DFT results

formula & space group & system & method & result \\
\hline
Ta3W & Immm, #71 & - & DFT-r2SCAN & computed band gap with spin-orbit coupling 0.00 eV \\
Nb4WCr & P4/mmm, #123 & - & DFT-r2SCAN & density of states within about 0.2 eV of the Fermi level 1.050 states/eV per atom \\
PtRhCu6 & P4/mmm & - & MACE-MPA-0 (machine-learned potential) & shear modulus (Hill average) 55.30 GPa; Young's modulus (Hill average) 147.4 GPa; elastic constant C11 181.3 GPa; elastic constant C12 128.0 GPa; elastic constant C13 130.6 GPa; elastic constant C33 185.0 GPa \\
Li2EuGeSe4 & I-42m, #121 & - & DFT-r2SCAN & energy above hull 0.0 meV/atom; cohesive energy 3.70 eV/atom; density 4.85 g/cm³ \\
Sr2AgHg & Amm2, #38 & - & DFT-r2SCAN & formation energy -0.42 eV per atom \\
Lu2SiO5 & P21/c & - & DFT-r2SCAN & electron mass (at 6° from the normal to the ab plane) 0.44 m_e; electron mass (at 6° from a) 0.50 m_e; electron mass (along b) 0.54 m_e \\
Ta6Al7 & - & (10-11) film, around 13 Å in thickness & HISS & density of states within about 0.2 eV of the Fermi level 0.460 states/eV per atom \\
IrZn6 & Fm-3m, #225 & - & DFT-r2SCAN & phonon-limited resistivity at 300 K 35.6 μΩ cm \\
BaMg2Ni9 & R-3m, #166 & - & DFT-r2SCAN & field gradient Vzz (Ba) -4.33 ×10²¹ V/m²; field gradient's asymmetry (Ba) 0.00; quadrupole coupling size (Ba) 24.7 MHz; highest NQR line (Ba) 12.4 MHz; field gradient Vzz (Mg) 0.15 ×10²¹ V/m²; field gradient's asymmetry (Mg) 0.00 \\
Mg3NbO5 & P321 & - & DFT-r2SCAN & magnetic moment 0.00 μB per atom \\
Ta8Ni3Pt & P422, #89 & - & vdW-DF-cx & density of states within about 0.4 eV of the Fermi level 0.875 states/eV per atom; energy of mixing from Ta2Ni and Ta2Pt in the I4/mcm structure -5.002 meV/atom \\
WTeSe/ZrSe2 bilayer & - & - & r2SCAN+rVV10 & binding energy 15.7 meV/Å²; spacing 3.44 Å; interface dipole -0.105 eV \\